Compound  Space group  System  Method  Remark  Result
NbW3Mo2  P4/mmm  -  PET-OMat-S (machine-learned potential)  -  bulk modulus 259 GPa
monoclinic Ag-Au-Zn compound Ag5Au2Zn5  C2/m, #12  -  r2SCAN  -  ⟨q_Bader⟩(Ag) -0.09 e; ⟨q_Bader⟩(Au) -0.65 e; ⟨q_Bader⟩(Zn) 0.35 e
orthorhombic TaVWSi6 (tantalum vanadium tungsten silicide)  Fmm2, #42  -  PBEsol+DMFT  -  largest local d moment surviving at long times in the paramagnet 0.167 μ_B; maximum short-time (τ = 0) d-shell moment 1.833 μ_B; mass enhancement factor 1.099
(0001)-oriented rhombohedral Au-Zn-Sn compound Au3ZnSn3 surface  R-3, #148  11.5 Å thick  r2SCAN  -  average nearest-neighbor distance 2.762 Å; slab thickness d between the centres of the outermost atoms 9.743 Å; shortest interatomic distance d_min 2.683 Å
triclinic Ni5O16P4  P-1, #2  -  r²SCAN+U  -  average atomic basin volume of nickel from Bader analysis 9.0 Å³; average atomic basin volume of phosphorus from Bader analysis 2.8 Å³; average atomic basin volume of oxygen from Bader analysis 14.2 Å³
rhombohedral silver indium sulfide  R3m, #160  -  r2SCAN  -  effective mass of conduction electrons within the a–b plane 0.13 m0; electron m* (∥ c) 0.15 m0
(100)-oriented tetragonal Ca-Mg-In compound Ca5MgIn4 surface  P4/mmm, #123  MgIn4 termination above 5 Ca  r2SCAN  -  E_vac − E_F 3.87 eV
monoclinic RbK2CuF6 (rubidium potassium copper fluoride)  P2_1/c, #14  -  r2SCAN  -  V_zz(Rb) -2.66 ×10²¹ V/m²; rubidium electric field gradient (EFG) asymmetry parameter 0.77; absolute value of eQV_zz/h at the rubidium nucleus 8.57 MHz; frequency of the uppermost Rb NQR line 4.69 MHz; V_zz(K) -1.46 ×10²¹ V/m²; potassium electric field gradient (EFG) asymmetry parameter 0.96
tetragonal Li2NiSi (lithium nickel silicide)  P4_2/mmc, #131  -  r2SCAN  -  ΔE_f -0.29 eV atom⁻¹
(110)-oriented orthorhombic chromium pentafluoride surface  Pbcm, #57  F termination above 2 F, from the bulk band edges  r²SCAN+U+rVV10  -  surface ionization energy 9.30 eV
Cs2CuPbF6  Fm-3m  -  AM05+U+SOC  -  magnetic moment per atom 0.10 μB per atom
Fe2Pd8Sb  C2/m  -  r2SCAN  -  bulk modulus 166 GPa
Cs2CuAuH6  I4/mmm  -  r2SCAN  -  average atomic basin volume of cesium from Bader analysis 36.5 Å³; average atomic basin volume of copper from Bader analysis 22.0 Å³; average atomic basin volume of gold from Bader analysis 26.7 Å³; average atomic basin volume of hydrogen from Bader analysis 9.6 Å³
monoclinic Ti2VC2 (titanium vanadium carbide)  C2/m, #12  -  r2SCAN  -  shear modulus G 133 GPa; Young modulus 327 GPa; Poisson's ratio σ 0.22; ρ 4.91 g/cm3; bulk modulus under hydrostatic loading 196 GPa; A^U 0.21
hexagonal MnNb3S6 (manganese niobium sulfide)  P6_322, #182  -  r²SCAN+rVV10  -  maximum on-site magnetic moment 4.07 μ_B; μ_0M 0.28 T; magnitude of the spin polarisation of the Fermi-level density of states 60 %; lowest energy among non-FM spin configurations, referenced to FM 13 meV per magnetic atom
fcc Ag(100)/rock-salt KH(100) interface, fit 2  -  -  r²SCAN+rVV10 with HSE06 band edges  this method failed a lab check: a barrier's change between two metals on one substrate  n-type Schottky barrier 0.941 eV; p-type Schottky barrier 3.57 eV
trigonal lanthanum fluoride  P-3c1, #165  positive charge carriers (holes)  HSE06+SOC  -  thermopower S with 1e+18 carriers/cm³ at 300 K 613 μV/K; thermopower S with 1e+19 carriers/cm³ at 300 K 416 μV/K; thermopower S with 1e+20 carriers/cm³ at 300 K 227 μV/K; thermopower S with 1e+21 carriers/cm³ at 300 K 94 μV/K
monoclinic Ti-Ni-Pd-Sn compound Ti2NiPdSn2  Pm, #6  -  r2SCAN  -  elastic constant C11 219 GPa; elastic constant C12 94.2 GPa; elastic constant C13 88.7 GPa; elastic constant C22 217 GPa; elastic constant C23 89.0 GPa; elastic constant C33 225 GPa
monoclinic La-Y compound La3Y7  C2/m, #12  -  r2SCAN  -  elastic constant C44 14.9 GPa; elastic constant C55 15.9 GPa; elastic constant C66 20.9 GPa; elastic constant C15 4.5 GPa; elastic constant C25 2.8 GPa; elastic constant C35 -3.3 GPa
LiMoO2  F-43m  -  perturbation theory (r²SCAN)  -  ε_∞ (AMSET input) 6.8
monoclinic O14P5Yb  C2/c, #15  -  r2SCAN  -  μ_0M 0.046 T
Ba2FeO4  P21/c  -  r2SCAN  -  volume 16.9 Å3/atom
orthorhombic Ti-V-Ga compound Ti2V2Ga3  Cmmm, #65  -  r2SCAN  -  3d orbital population per Ti atom (occupied states) 3.0; normalized first moment of the occupied Ti 3d projected density of states about E_F -1.47 eV; 3d orbital population per V atom (occupied states) 4.0; normalized first moment of the occupied V 3d projected density of states about E_F -1.49 eV; 4s orbital population per Ga atom (occupied states) 1.1; normalized first moment of the occupied Ga 4s projected density of states about E_F -7.16 eV
rhombohedral Rb2SrCr2O8 (rubidium strontium chromium oxide)  R-3m, #166  -  r2SCAN  -  4p orbital population per Rb atom (occupied states) 6.0; DOS-weighted average of E − E_VBM over occupied Rb 4p states -8.15 eV; 3d orbital population per Cr atom (occupied states) 3.9; DOS-weighted average of E − E_VBM over occupied Cr 3d states -3.34 eV; 2p orbital population per O atom (occupied states) 4.8; DOS-weighted average of E − E_VBM over occupied O 2p states -1.75 eV